r2SCAN meta-GGA predicts that Al₂AgMg₂ in C2/m, #12 has an ε_2^inter(3 eV) of 9.9 and an ε_2^inter(5 eV) of 1.7.
r2SCAN meta-GGA gives Pt₇Pd₆Y₄ in Im3̄m, #229 an ε_2^inter(0.5 eV) of 23, an ε_2^inter(0.75 eV) of 24, an ε_2^inter(1 eV) of 26, an ε_2^inter(1.25 eV) of 27, an ε_2^inter(1.5 eV) of 31 and an ε_2^inter(2 eV) of 26.
r2SCAN meta-GGA predicts that CaHfAs2 in R-3m has an ε_2^inter(0.5 eV) of 2.0, an ε_2^inter(0.75 eV) of 0.38, an ε_2^inter(1 eV) of 1.0, an ε_2^inter(1.25 eV) of 16, an ε_2^inter(1.5 eV) of 20 and an ε_2^inter(2 eV) of 17.
r2SCAN meta-GGA gives RuNiScP₂ in I4̄m2, #119 an ε_2^inter(3 eV) of 12 and an ε_2^inter(5 eV) of 8.2.
r2SCAN meta-GGA gives BaPd2Au10 in Fmmm an ε_2^inter(3 eV) of 11 and an ε_2^inter(5 eV) of 5.5.
r2SCAN meta-GGA gives GaNb₂ in I4/mcm, #140 an ε_2^inter(3 eV) of 16 and an ε_2^inter(5 eV) of 12.
r2SCAN+rVV10 gives PdBiTe in P2₁3, #198 an ε_2^inter(0.5 eV) of 61, an ε_2^inter(0.75 eV) of 39, an ε_2^inter(1 eV) of 28, an ε_2^inter(1.25 eV) of 30, an ε_2^inter(1.5 eV) of 29 and an ε_2^inter(2 eV) of 21.
r2SCAN meta-GGA predicts that InGa2Al2 in P4/mbm has an ε_2^inter(3 eV) of 5.6 and an ε_2^inter(5 eV) of 1.0.
r2SCAN meta-GGA gives Ga₆ScLa in P4/mmm, #123 an ε_2^inter(3 eV) of 12 and an ε_2^inter(5 eV) of 8.2.
r2SCAN meta-GGA predicts that Bi₃Au₁₁ in Immm, #71 has an ε_2^inter(3 eV) of 12 and an ε_2^inter(5 eV) of 5.8.
r2SCAN meta-GGA gives AuSb₂Se in C2/m, #12 an ε_2^inter(3 eV) of 7.1 and an ε_2^inter(5 eV) of 3.2.
r2SCAN meta-GGA predicts that SnAl₄Ag₁₅ in P4/mmm, #123 has an ε_2^inter(0.5 eV) of 56, an ε_2^inter(0.75 eV) of 32, an ε_2^inter(1 eV) of 19, an ε_2^inter(1.25 eV) of 15, an ε_2^inter(1.5 eV) of 10 and an ε_2^inter(2 eV) of 8.9.
r2SCAN meta-GGA gives PdMgY in P6̄2m, #189 an ε_2^inter(3 eV) of 8.2 and an ε_2^inter(5 eV) of 4.9.
r2SCAN meta-GGA predicts that Ca2PtZn7 in P-4m2 has an ε_2^inter(0.5 eV) of 126, an ε_2^inter(0.75 eV) of 88, an ε_2^inter(1 eV) of 39, an ε_2^inter(1.25 eV) of 24, an ε_2^inter(1.5 eV) of 20 and an ε_2^inter(2 eV) of 8.4.
r2SCAN meta-GGA predicts that In₃NiMg₂ in Cmcm, #63 has an ε_2^inter(3 eV) of 14 and an ε_2^inter(5 eV) of 3.4.
r2SCAN meta-GGA gives Zn₈AgCu₄ in I4/mmm, #139 an ε_2^inter(3 eV) of 9.7 and an ε_2^inter(5 eV) of 4.4.
r2SCAN meta-GGA predicts that In₄AuMg₅ in P4/mmm, #123 has an ε_2^inter(3 eV) of 6.0 and an ε_2^inter(5 eV) of 1.3.
r2SCAN meta-GGA gives DyP in Fm-3m an ε_2^inter(0.5 eV) of 0.83, an ε_2^inter(0.75 eV) of 3.2, an ε_2^inter(1 eV) of 10, an ε_2^inter(1.25 eV) of 11, an ε_2^inter(1.5 eV) of 12 and an ε_2^inter(2 eV) of 9.8.
r2SCAN meta-GGA gives Ti5Ir4Zn in P4/mmm an ε_2^inter(0.5 eV) of 76, an ε_2^inter(0.75 eV) of 47, an ε_2^inter(1 eV) of 28, an ε_2^inter(1.25 eV) of 22, an ε_2^inter(1.5 eV) of 17 and an ε_2^inter(2 eV) of 16.
r2SCAN meta-GGA predicts that Zn₄CaSr in F4̄3m, #216 has an ε_2^inter(0.5 eV) of 58, an ε_2^inter(0.75 eV) of 41, an ε_2^inter(1 eV) of 34, an ε_2^inter(1.25 eV) of 44, an ε_2^inter(1.5 eV) of 23 and an ε_2^inter(2 eV) of 7.1.
r2SCAN meta-GGA predicts that Y₈As₃PSe₄ in R3̄m, #166 has an ε_2^inter(0.5 eV) of 3.3, an ε_2^inter(0.75 eV) of 4.7, an ε_2^inter(1 eV) of 5.5, an ε_2^inter(1.25 eV) of 2.4, an ε_2^inter(1.5 eV) of 1.4 and an ε_2^inter(2 eV) of 0.93.
r2SCAN meta-GGA predicts that InNiNb₄C₂ in P6̄m2, #187 has an ε_2^inter(3 eV) of 21 and an ε_2^inter(5 eV) of 13.
r2SCAN meta-GGA predicts that Ta₃CaSr₄O₁₂ in Im3̄m, #229 has an ε_2^inter(0.5 eV) of 0.61, an ε_2^inter(0.75 eV) of 0.01, an ε_2^inter(1 eV) of 0.00, an ε_2^inter(1.25 eV) of 0.01, an ε_2^inter(1.5 eV) of 0.08 and an ε_2^inter(2 eV) of 0.80.
r2SCAN meta-GGA gives MoPa₂Si₂ in P4/mbm, #127 an ε_2^inter(3 eV) of 17 and an ε_2^inter(5 eV) of 9.1.
r2SCAN meta-GGA predicts that In₈ZnLa₂ in P4/mmm, #123 has an ε_2^inter(0.5 eV) of 111, an ε_2^inter(0.75 eV) of 67, an ε_2^inter(1 eV) of 47, an ε_2^inter(1.25 eV) of 38, an ε_2^inter(1.5 eV) of 32 and an ε_2^inter(2 eV) of 20.
r2SCAN meta-GGA predicts that ZnPdTi in I4mm, #107 has an ε_2^inter(0.5 eV) of 26, an ε_2^inter(0.75 eV) of 20, an ε_2^inter(1 eV) of 27, an ε_2^inter(1.25 eV) of 30, an ε_2^inter(1.5 eV) of 34 and an ε_2^inter(2 eV) of 19.
r2SCAN meta-GGA gives Zn₂Ir₂Co₂TaZr in P4̄m2, #115 an ε_2^inter(3 eV) of 16 and an ε_2^inter(5 eV) of 11.
r2SCAN meta-GGA predicts that Zn₃CuLa₂ in Pmm2, #25 has an ε_2^inter(3 eV) of 6.5 and an ε_2^inter(5 eV) of 7.3.
r2SCAN meta-GGA predicts that SnTa₂Ti in P4/mmm, #123 has an ε_2^inter(0.5 eV) of 54, an ε_2^inter(0.75 eV) of 45, an ε_2^inter(1 eV) of 39, an ε_2^inter(1.25 eV) of 35, an ε_2^inter(1.5 eV) of 35 and an ε_2^inter(2 eV) of 24.
r2SCAN meta-GGA predicts that TaTi₇N₈ in Fm3̄m, #225 has an ε_2^inter(3 eV) of 2.0 and an ε_2^inter(5 eV) of 5.2.
r2SCAN+rVV10 gives BiAuCu in P3̄m1, #164 an ε_2^inter(0.5 eV) of 61, an ε_2^inter(0.75 eV) of 57, an ε_2^inter(1 eV) of 55, an ε_2^inter(1.25 eV) of 37, an ε_2^inter(1.5 eV) of 34 and an ε_2^inter(2 eV) of 20.
r2SCAN meta-GGA predicts that TiVCo2 in P4/mmm has an ε_2^inter(0.5 eV) of 48, an ε_2^inter(0.75 eV) of 24, an ε_2^inter(1 eV) of 20, an ε_2^inter(1.25 eV) of 18, an ε_2^inter(1.5 eV) of 23 and an ε_2^inter(2 eV) of 22.